{"formula": "MnThI6", "sg": "P-31c", "xc": "r2SCAN+U", "density [g/cm³]": 4.88, "energy above competing phases [meV/atom]": 3}